First-principles data

LaPdSbO6 [P-31c], electrons by HSE06 + spin-orbit coupling → thermopower at 300 K for a doping level of 1e+18 cm⁻³ -721 μV/K, thermopower at 300 K for a doping level of 1e+19 cm⁻³ -523 μV/K, thermopower at 300 K for a doping level of 1e+20 cm⁻³ -325 μV/K, thermopower at 300 K for a doping level of 1e+21 cm⁻³ -133 μV/K
NaGaNb(PO4)3 [R3c, no. 161] by DFT-HSE06 → computed band gap 4.27 eV